formula; symmetry; method; result
LaInScAlO₆; I4̄; DFT (PBEsol); "volume of the unit cell 227.8 Å³; number of atoms in the cell 20; volume per atom 11.39 Å³"
Sn7Ge3; P1; r2SCAN meta-GGA; "volume of the unit cell (10 atoms) 312.8 Å³; volume per atom 31.28 Å³"
VMn₃Se₆; R3̄; r2SCAN meta-GGA; volume of the unit cell (hexagonal axes, Z = 3) 627.8 Å³
B2 YRh; -; r2SCAN meta-GGA; volume of the unit cell (2 atoms) 40.02 Å³
NaLiHg2; Cmcm; r2SCAN meta-GGA; volume of the unit cell (16 atoms) 350.4 Å³
Sr₂MoO₄; I4/mmm; r2SCAN+U; volume of the unit cell (28 atoms) 404.9 Å³
skippenite (Bi₂Se₂Te); -; rev-vdW-DF2; "volume of the unit cell (hexagonal axes) 461.8 Å³; number of atoms in the cell 15; volume per atom 30.78 Å³"
MgTl₂C₂; P3̄m1; PET-OMAD-S (machine-learned potential); volume of the unit cell (Z = 1) 82.63 Å³